{"compound": "Al₅As₄Bi", "space_group": "I-4", "method": "DFT-HSE06", "unit-cell volume (20 atoms) [Å³]": 488.0}
{"compound": "cubic strontium difluoride", "method": "DFT (LDA)", "unit-cell volume [Å³]": 182.1, "number of atoms in the cell": 12}
{"compound": "Sc3BSn", "space_group": "Pm-3m", "method": "MACE-MPA-0 (machine-learned potential)", "unit-cell volume (Z = 1) [Å³]": 99.80, "volume per atom [Å³]": 19.96}
{"compound": "BiOF (bismuth oxide fluoride)", "space_group": "Pbcm", "method": "DFT-PBEsol", "unit-cell volume [Å³]": 175.0, "number of formula units Z": 4}
{"compound": "MoIr₃Si₅", "space_group": "P3m1", "method": "DFT-r2SCAN", "unit-cell volume (Z = 1) [Å³]": 141.4, "volume per atom [Å³]": 15.71}
{"compound": "ZrTiVMn₂Ni", "space_group": "Cm", "method": "DFT-r2SCAN", "unit-cell volume [Å³]": 179.9, "number of atoms in the cell": 12}
{"compound": "C₁₁H₁₃BrO", "space_group": "P2₁", "method": "r2SCAN+rVV10", "unit-cell volume (Z = 2) [Å³]": 499.7}
{"compound": "Sr₄Ni₃AuIn₄", "space_group": "Pm", "method": "DFT-r2SCAN", "unit-cell volume [Å³]": 289.4, "number of formula units Z": 1}
{"compound": "ReGa₂Ge", "space_group": "P4₂/mnm", "method": "DFT-r2SCAN", "unit-cell volume [Å³]": 293.4, "number of formula units Z": 4}
{"compound": "Hg₇STe₆", "space_group": "R-3m", "method": "DFT-r2SCAN", "unit-cell volume (hexagonal axes, Z = 3) [Å³]": 1142}
{"compound": "Mn3Cl2", "space_group": "R-3m", "method": "r2SCAN+rVV10", "unit-cell volume (hexagonal axes) [Å³]": 290.9, "number of formula units Z": 3, "volume per atom [Å³]": 19.39}
{"compound": "TiCuAl₂", "space_group": "R3m", "method": "DFT-PBEsol", "unit-cell volume (hexagonal axes) [Å³]": 176.2, "number of atoms in the cell": 12, "volume per atom [Å³]": 14.68}
{"compound": "lizardite-1T (Mg₃Si₂O₅(OH)₄)", "method": "DFT-r2SCAN", "unit-cell volume [Å³]": 178.4, "number of atoms in the cell": 18}
{"compound": "MoAlB MAB phase", "method": "DFT-r2SCAN", "unit-cell volume (Z = 4) [Å³]": 138.6}
{"compound": "Sc₂ZnIn", "space_group": "P4/mmm", "method": "DFT-r2SCAN", "unit-cell volume [Å³]": 81.32, "number of atoms in the cell": 4}
{"compound": "LaIrBiO6", "space_group": "P312", "method": "DFT-r2SCAN", "unit-cell volume [Å³]": 132.7, "number of formula units Z": 1, "volume per atom [Å³]": 14.74}
{"compound": "NbNi₃Ge₂", "space_group": "P6₃/mmc", "method": "DFT-PBEsol", "unit-cell volume (12 atoms) [Å³]": 152.5}
{"compound": "CuS₂ (copper disulphide)", "space_group": "Pnma", "method": "r2SCAN+rVV10", "unit-cell volume [Å³]": 198.6, "number of formula units Z": 4}
{"compound": "CsRbSBr₃I₃", "space_group": "R3m", "method": "PET-MAD-S 1.6 (machine-learned potential)", "unit-cell volume (hexagonal axes) [Å³]": 1012, "number of formula units Z": 3, "volume per atom [Å³]": 37.47}
{"compound": "YbBr₂ (ytterbium dibromide)", "space_group": "P-3m1", "method": "rVV10", "unit-cell volume (3 atoms) [Å³]": 95.68}
{"compound": "Li₂Au₂GaGe", "space_group": "P-6m2", "method": "DFT-r2SCAN", "unit-cell volume [Å³]": 97.92, "number of atoms in the cell": 6}
{"compound": "TeF₆ (tellurium(VI) fluoride)", "space_group": "Pnma", "method": "r2SCAN+rVV10", "unit-cell volume (Z = 4) [Å³]": 384.7}
{"compound": "Sc₄AgCu", "space_group": "P4/mmm", "method": "r2SCAN+D3(BJ)", "unit-cell volume [Å³]": 120.9, "number of atoms in the cell": 6}
{"compound": "CaGe", "space_group": "Cmcm", "method": "DFT-r2SCAN", "unit-cell volume (16 atoms) [Å³]": 394.6}